At the DFT (r2SCAN) level, K2LaNb6Cl18 [R-3] shows a volume of 24.7 Å³ per atom.
At the DFT (r2SCAN) level, Ti6Mo2Zn [C2/m] shows a volume of 16.3 Å³ per atom.
At the DFT-PBEsol level, a neutral Nb vacancy (V_Nb) (site 1 of 4) in triclinic TiNb4TaC6 [P1, No. 1] (36-atom supercell, referenced to the pure elements) (remark: doubtful: it relaxed to a cell whose proportions differ from the given one's by over 8%) shows a formation energy of 5.38 eV.
At the hybrid DFT (HSE06) level, tetragonal Mg2CdZnSe4 [I-42m, No. 121] shows a calculated least direct gap of 2.72 eV, a calculated band gap with spin-orbit coupling of 2.58 eV and a calculated least direct gap with spin-orbit coupling of 2.58 eV.
According to DFT (r2SCAN), hexagonal V4SnC2Sb [P-6m2, No. 187] has a plasma frequency of 4.11 eV, a rms Fermi velocity of 3.81 ×10⁵ m/s, a resistivity times mean free path of 11.9 ×10⁻¹⁶ Ω m², a lowest plasma frequency of 2.85 eV, a highest plasma frequency of 4.61 eV and a resistivity times mean free path along best axis of 9.04 ×10⁻¹⁶ Ω m².
According to r2SCAN+rVV10 shifted to the HSE06 gap, monoclinic BaAgAsSe3 [C2/m, No. 12] has a refractive index at long wavelengths of 2.78, an electronic permittivity of 7.73, a refractive index at 589 nm of 3.25, a birefringence at long wavelengths of 0.286, a birefringence at 589 nm of 0.414 and an onset of direct absorption at 1 per μm of 1.85 eV.
According to r2SCAN+rVV10, monoclinic In2GaBi [P21/m, No. 11] has a unscreened plasma energy of free electrons of 7.37 eV, a least unscreened plasma energy over polarisations of 5.98 eV, a lowest plasmon of 11.94 eV, a plasmonic quality −ε1/ε2 at 633 nm of 1.2, a sunlight absorbed by an opaque piece of 18 % and a daylight through a 10 nm film of 13 %.
According to DFT (r2SCAN), monoclinic SrCuAu11 [C2/m, No. 12] has a permittivity at 633 nm (ε1) of -10 and a permittivity at 633 nm (ε2) of 9.8.
At the DD-r2SCANH with spin-orbit coupling level, tetragonal AgZnGaTe3 [I-42d, No. 122] shows a calculated band gap of 1.27 eV.
At the DFT (r2SCAN) level, a random substitutional alloy of Y0.75La0.25PtAl [Pnma, No. 62] shows a volume of 20.1 Å³ per atom.
At the DFT (r2SCAN) level, the (001) surface plane of monoclinic Ti4Zn2O [C2/m, No. 12] shows a surface energy of 1.81 J/m².
According to hybrid DFT (HSE06), Ag2SnSe2Te [Cmc21] (at 0.5 GPa) has a lattice constant a of 12.89 Å, a lattice constant b of 7.614 Å, a lattice constant c of 7.250 Å, a density of 5.786 g/cm³, a mean distance to the nearest neighbour of 2.600 Å and a shortest distance from Ag to its first shell of neighbours of 2.645 Å.
At the r2SCAN+rVV10 level, monoclinic Bi2MnSe4 [C2/m, No. 12] shows a density of 7.09 g/cm³, an energy above competing phases of 1 meV/atom and a cohesive energy of 3.34 eV/atom.
At the DFT (r2SCAN) level, tetragonal Rb2AgLuF6 [I4/m, No. 87] shows an energy above hull of 24 meV/atom, a cohesive energy of 4.58 eV/atom and a density of 5.22 g/cm³.
At the DFT (r2SCAN) level, rhombohedral ZnScGaO4 [R3m, No. 160] (temperature: 600 K) shows a lattice thermal conductivity of 6.6 W/(m K), an isotopically pure lattice thermal conductivity of 6.6 W/(m K), a lattice thermal conductivity in 100 nm grains of 4.6 W/(m K), a lattice thermal diffusivity of 1.9 mm²/s, an isochoric heat capacity of 3.42 MJ/(m³ K) and a heat capacity weighted anharmonic linewidth percent of frequency of 4.5.
At the r2SCAN+rVV10 level, monoclinic La4GeAs2Se [P2/m, No. 10] shows a mean interband ε2 from 800 to 2500 nm of 14.
At the DFT (r2SCAN) level, the Pd2Si/AlP (001) interface shows an interface energy of 0.97 J/m².
According to PET-OMAD-S+D3(BJ) (machine-learned potential), Li2AgAuHfS4 [I222] has a lowest optical phonon at the zone centre (negative if imaginary) of -38.94 cm⁻¹.
At the DFT (r2SCAN) level, TaV2C [Cmcm] (remark: metallic, and in good metals electrons carry most of the heat) shows an electronic thermal conductivity by Wiedemann Franz at 300 K of 51 W/(m K), a bulk over shear modulus of 1.65, a longitudinal sound speed of 6.86 km/s, a transverse sound speed of 3.98 km/s, a mean sound speed of 4.41 km/s, a Debye temperature of 578 K and a minimum lattice thermal conductivity of 1.6 W/(m K).
At the DFT (r2SCAN) level, Pt4Cu15Au [P4/mmm] shows a reflectance (450 nm) of 58 %, a reflectance (550 nm) of 63 %, a reflectance (633 nm) of 67 % and a reflectance (650 nm) of 68 %.
At the DFT-PBEsol level, CuNb3O8 [P1] shows a magnetic moment of 0.00 μB per atom.
At the DFT (r2SCAN) level, Ti5Sb3Se [P63/mcm] shows an electrons per atom (filled shells, Se 4p) of 4.5 and a band centre from the Fermi level (filled shells, Se 4p) of -5.56 eV.
At the r2SCAN+rVV10 shifted to the HSE06 gap level, triclinic C30H32N2 [P-1, No. 2] shows an onset of direct absorption at 1 per μm of 4.80 eV, a calculated onset above band gap of 0.06 eV, an onset of direct absorption at 10 per μm of 5.42 eV, a direct absorption at 589 nm of 0.00 per μm and an efficiency of an ideal solar cell 0.5 μm thick by direct absorption of 0.0 %.
According to DFT (r2SCAN), orthorhombic Hf2Pd3In [Cmmm, No. 65] has a quadrupole coupling size (In) of 225 MHz and a highest NQR line (In) of 36.0 MHz.
At the DFT (r2SCAN) level, orthorhombic Ca7Rh20B14 [Fmmm, No. 69] shows a resistivity times mean free path along worst axis of 33.9 ×10⁻¹⁶ Ω m².
At the r2SCAN+rVV10 level, monoclinic LiAuI4 [P21/c, No. 14] shows an electron effective mass of 0.75 electron masses.
According to DFT (r2SCAN), monoclinic Ca4BiO(PO4)3 [P21/m, No. 11] (remark: has imaginary modes) has a most imaginary phonon frequency of -38 cm-1, a highest phonon frequency of 1149 cm-1 and a highest longitudinal phonon frequency at gamma of 1149 cm-1.
At the DFT (r2SCAN) level, orthorhombic YGe [Cmcm, No. 63] shows a plasma frequency of 3.48 eV, a rms Fermi velocity of 4.87 ×10⁵ m/s, a resistivity times mean free path of 20.9 ×10⁻¹⁶ Ω m², a lowest plasma frequency of 2.65 eV, a highest plasma frequency of 4.29 eV and a resistivity times mean free path along best axis of 14.9 ×10⁻¹⁶ Ω m².
According to DFT (r2SCAN), tetragonal Rb2NaHfOF5 [I4mm, No. 107] has a cohesive energy with spin-orbit coupling of 4.97 eV/atom.
According to DFT (r2SCAN), monoclinic TiTaMo [C2/m, No. 12] has an elastic constant (C11) of 293 GPa, an elastic constant (C12) of 148 GPa, an elastic constant (C13) of 123 GPa, an elastic constant (C22) of 278 GPa, an elastic constant (C23) of 147 GPa and an elastic constant (C33) of 297 GPa.
According to r2SCAN+U+rVV10 shifted to the HSE06 gap, KCdVCl6 [Cc] has a refractive index at 589 nm (at 4° from c) of 1.76, a refractive index at 589 nm (at 10° from b) of 1.79 and a refractive index at 589 nm (at 11° from a) of 1.79.
According to DFT (r2SCAN), a self-trapped hole in Bi2O3 [P-421c] has a trapping energy of 0.39 eV, a level above valence band of 1.09 eV and a distortion energy of 0.70 eV.